- ordered InAs0.25P0.75 (Cm): r2SCAN mean distance from P to its 4 nearest neighbours 2.567 Å, mean distance from As to its 4 nearest neighbours 2.618 Å